Simulation summary

Q: What does r²SCAN give for ZrRuIrIn (No. 216)?
A: The energy above the hull (EAH) is 0.0 meV per atom, the cohesive energy Ec is 6.04 eV atom⁻¹, the total DOS at the Fermi energy is 0.07 per eV per atom, the unrenormalized Sommerfeld coefficient γ0 is 0.68 mJ/(mol K²), the mass per unit volume is 12.27 g cm⁻³ and the spin-orbit-corrected formation energy per atom is -0.655 eV atom⁻¹.

Q: What does r²SCAN give for Ca6Mg5Sn (No. 65)?
A: The energy above the hull (EAH) is 58 meV per atom, the cohesive energy Ec is 2.24 eV atom⁻¹, the total DOS at the Fermi energy is 0.61 per eV per atom, the unrenormalized Sommerfeld coefficient γ0 is 17.2 mJ/(mol K²), the mass per unit volume is 2.19 g cm⁻³ and the spin-orbit-corrected formation energy per atom is -0.216 eV atom⁻¹.

Task: estimate the r²SCAN result for Ti4Ir5Zn (No. 123).
Answer: energy above the hull (EAH) 46 meV per atom, cohesive energy Ec 6.43 eV atom⁻¹, total DOS at the Fermi energy 0.63 per eV per atom, unrenormalized Sommerfeld coefficient γ0 14.7 mJ/(mol K²), mass per unit volume 13.83 g cm⁻³ and spin-orbit-corrected formation energy per atom -0.837 eV atom⁻¹

Task: estimate the r²SCAN result for PdCu4Ge (No. 12).
Answer: energy above the hull (EAH) 60 meV per atom, cohesive energy Ec 4.01 eV atom⁻¹, total DOS at the Fermi energy 0.34 per eV per atom, unrenormalized Sommerfeld coefficient γ0 4.80 mJ/(mol K²) and mass per unit volume 9.48 g cm⁻³

Q: What does r²SCAN give for V7Au (No. 139)?
A: The energy above the hull (EAH) is 21 meV per atom, the cohesive energy Ec is 4.57 eV atom⁻¹, the total DOS at the Fermi energy is 0.68 per eV per atom, the unrenormalized Sommerfeld coefficient γ0 is 12.88 mJ/(mol K²), the mass per unit volume is 8.42 g cm⁻³ and the spin-orbit-corrected formation energy per atom is -0.070 eV atom⁻¹.

Q: What does r²SCAN give for HfTa2Nb (No. 71)?
A: The energy above the hull (EAH) is 74 meV per atom, the cohesive energy Ec is 7.11 eV atom⁻¹, the total DOS at the Fermi energy is 1.40 per eV per atom, the unrenormalized Sommerfeld coefficient γ0 is 13.20 mJ/(mol K²), the mass per unit volume is 13.88 g cm⁻³ and the spin-orbit-corrected formation energy per atom is 0.065 eV atom⁻¹.

Q: What does r²SCAN give for BaMg3Ga2 (No. 71)?
A: The energy above the hull (EAH) is 24 meV per atom, the cohesive energy Ec is 2.45 eV atom⁻¹, the total DOS at the Fermi energy is 0.35 per eV per atom, the unrenormalized Sommerfeld coefficient γ0 is 4.92 mJ/(mol K²) and the mass per unit volume is 3.93 g cm⁻³.

Task: estimate the r²SCAN result for La2PdZn3 (No. 69).
Answer: energy above the hull (EAH) 32 meV per atom, cohesive energy Ec 3.26 eV atom⁻¹, total DOS at the Fermi energy 0.80 per eV per atom, unrenormalized Sommerfeld coefficient γ0 11.34 mJ/(mol K²) and mass per unit volume 7.10 g cm⁻³

Q: What does r²SCAN give for CaCuAl3 (No. 62)?
A: The energy above the hull (EAH) is 23 meV per atom, the cohesive energy Ec is 3.67 eV atom⁻¹, the total DOS at the Fermi energy is 0.27 per eV per atom, the unrenormalized Sommerfeld coefficient γ0 is 3.20 mJ/(mol K²) and the mass per unit volume is 3.34 g cm⁻³.

Q: What does r²SCAN give for ScHf2ZrAs4 (No. 10)?
A: The energy above the hull (EAH) is 43 meV per atom, the cohesive energy Ec is 5.51 eV atom⁻¹, the total DOS at the Fermi energy is 0.42 per eV per atom, the unrenormalized Sommerfeld coefficient γ0 is 7.92 mJ/(mol K²), the mass per unit volume is 8.23 g cm⁻³ and the spin-orbit-corrected formation energy per atom is -1.271 eV atom⁻¹.

Q: What does r²SCAN give for HfTiNi2Ge4 (No. 99)?
A: The energy above the hull (EAH) is 109 meV per atom, the cohesive energy Ec is 4.96 eV atom⁻¹, the total DOS at the Fermi energy is 0.58 per eV per atom, the unrenormalized Sommerfeld coefficient γ0 is 10.96 mJ/(mol K²), the mass per unit volume is 8.69 g cm⁻³ and the spin-orbit-corrected formation energy per atom is -0.472 eV atom⁻¹.

Task: estimate the r²SCAN+rVV10 result for Cs3Hg2CdBr9 (P-3m1).
Answer: energy above the hull (EAH) 20 meV per atom, cohesive energy Ec 2.50 eV atom⁻¹, total DOS at the Fermi energy 0.05 per eV per atom, unrenormalized Sommerfeld coefficient γ0 1.6 mJ/(mol K²), mass per unit volume 5.33 g cm⁻³ and spin-orbit-corrected formation energy per atom -1.265 eV atom⁻¹

In experiments on CoSe2 (phase not stated), the Sommerfeld coefficient is 11.01 mJ/(mol K²) (polycrystal). In experiments on CoSe2 (trogtalite, Pa-3), the density is 7.162 g/cm³ (298 K, X-ray cell volume).
Task: estimate the r²SCAN+rVV10 result for 1T-CoSe2.
Answer: energy above the hull (EAH) 55 meV per atom, cohesive energy Ec 3.77 eV atom⁻¹, total DOS at the Fermi energy 0.55 per eV per atom, unrenormalized Sommerfeld coefficient γ0 3.87 mJ/(mol K²) and mass per unit volume 6.77 g cm⁻³

Task: estimate the r²SCAN result for BaPt4B (P6/mmm).
Answer: energy above the hull (EAH) 0.0 meV per atom, cohesive energy Ec 5.81 eV atom⁻¹, total DOS at the Fermi energy 0.38 per eV per atom, unrenormalized Sommerfeld coefficient γ0 5.40 mJ/(mol K²), mass per unit volume 14.8 g cm⁻³ and spin-orbit-corrected formation energy per atom -0.615 eV atom⁻¹

Task: estimate the r²SCAN result for CaScPd2Ga2 (No. 164).
Answer: energy above the hull (EAH) 14 meV per atom, cohesive energy Ec 4.15 eV atom⁻¹, total DOS at the Fermi energy 0.60 per eV per atom, unrenormalized Sommerfeld coefficient γ0 8.46 mJ/(mol K²) and mass per unit volume 6.21 g cm⁻³

Q: What does r²SCAN+rVV10 give for Y2MgSe (R-3m)?
A: The energy above the hull (EAH) is 87 meV per atom, the cohesive energy Ec is 4.29 eV atom⁻¹, the total DOS at the Fermi energy is 0.67 per eV per atom, the unrenormalized Sommerfeld coefficient γ0 is 6.32 mJ/(mol K²) and the mass per unit volume is 4.32 g cm⁻³.

Task: estimate the r²SCAN result for Ca2Co5C4 (No. 69).
Answer: energy above the hull (EAH) 175 meV per atom, cohesive energy Ec 5.25 eV atom⁻¹, total DOS at the Fermi energy 0.41 per eV per atom, unrenormalized Sommerfeld coefficient γ0 10.6 mJ/(mol K²) and mass per unit volume 5.99 g cm⁻³

Task: estimate the r²SCAN result for Sc2Pt4Al3 (No. 64).
Answer: energy above the hull (EAH) 31 meV per atom, cohesive energy Ec 5.82 eV atom⁻¹, total DOS at the Fermi energy 0.41 per eV per atom, unrenormalized Sommerfeld coefficient γ0 8.64 mJ/(mol K²), mass per unit volume 10.62 g cm⁻³ and spin-orbit-corrected formation energy per atom -1.190 eV atom⁻¹

Task: estimate the r²SCAN result for HfTa4Nb3 (No. 123).
Answer: energy above the hull (EAH) 61 meV per atom, cohesive energy Ec 7.13 eV atom⁻¹, total DOS at the Fermi energy 1.38 per eV per atom, unrenormalized Sommerfeld coefficient γ0 26.08 mJ/(mol K²), mass per unit volume 13.23 g cm⁻³ and spin-orbit-corrected formation energy per atom 0.051 eV atom⁻¹

Task: estimate the r²SCAN result for CoNiPd (No. 12).
Answer: energy above the hull (EAH) 51 meV per atom, cohesive energy Ec 4.47 eV atom⁻¹, total DOS at the Fermi energy 0.77 per eV per atom, unrenormalized Sommerfeld coefficient γ0 5.46 mJ/(mol K²) and mass per unit volume 10.15 g cm⁻³

Task: estimate the r²SCAN result for La3Ag4Al2 (No. 12).
Answer: energy above the hull (EAH) 40 meV per atom, cohesive energy Ec 3.74 eV atom⁻¹, total DOS at the Fermi energy 0.82 per eV per atom, unrenormalized Sommerfeld coefficient γ0 17.37 mJ/(mol K²) and mass per unit volume 6.80 g cm⁻³

Q: What does r²SCAN give for ZrTiN (No. 59)?
A: The energy above the hull (EAH) is 73 meV per atom, the cohesive energy Ec is 6.40 eV atom⁻¹, the total DOS at the Fermi energy is 0.61 per eV per atom, the unrenormalized Sommerfeld coefficient γ0 is 4.32 mJ/(mol K²) and the mass per unit volume is 5.86 g cm⁻³.

Task: estimate the r²SCAN result for Sc2CuSi3 (No. 69).
Answer: energy above the hull (EAH) 17 meV per atom, cohesive energy Ec 4.97 eV atom⁻¹, total DOS at the Fermi energy 0.29 per eV per atom, unrenormalized Sommerfeld coefficient γ0 4.14 mJ/(mol K²) and mass per unit volume 4.00 g cm⁻³

Task: estimate the r²SCAN result for Ni3VSe4 (P-43m).
Answer: energy above the hull (EAH) 9 meV per atom, cohesive energy Ec 4.12 eV atom⁻¹, total DOS at the Fermi energy 0.35 per eV per atom, unrenormalized Sommerfeld coefficient γ0 6.56 mJ/(mol K²) and mass per unit volume 5.62 g cm⁻³